omega-Zr (space group P6/mmm)
functional: SCAN
volume of the conventional unit cell: 68.91 Å³
number of atoms in the cell: 3